Computed values

Crystal & Symmetry & System & Functional & Unrelaxed defect formation energy [eV] \\
\hline
Sc$_{9}$Mg$_{3}$O$_{2}$ & P$\bar{3}$m1, No. 164 & Va$_{\mathrm{Sc}}^{0}$, 6i, frac. coords. 0.17 0.83 0.33, μ_Sc at the Sc-rich limit & r2SCAN & 1.66 \\